{"compound": "Ni2Ga3", "space_group": "P-3m1", "system": "under biaxial strain of +1% in the (0001) plane", "method": "LDA+SOC", "density of states within about 0.2 eV of the Fermi energy [states/eV per atom]": 0.285}
{"compound": "NbAg", "space_group": "R-3m", "method": "DFT (PBEsol)", "density of states within about 0.2 eV of the Fermi energy [states/eV per atom]": 0.855, "mean carrier speed at the Fermi energy [10⁵ m/s]": 5.700, "structural energy difference relative to the Pmma form [meV per atom]": 22.68}
{"compound": "AgAl3", "space_group": "Cmmm", "method": "DFT (PBEsol)", "density of states within about 0.2 eV of the Fermi energy [states/eV per atom]": 0.354, "G_Hill [GPa]": 31.83, "Young's modulus E in the Hill approximation [GPa]": 85.73, "VRH Poisson's ratio": 0.347, "longitudinal sound speed in the polycrystalline material [km/s]": 5.308, "S-wave velocity of the polycrystalline material [km/s]": 2.572}
{"compound": "TaSTe", "system": "freestanding sheet, two monolayers stacked with a 180° twist, sulfur above sulfur", "method": "DFT-LDA", "density of states within about 0.2 eV of the Fermi energy [states/eV per atom]": 0.681}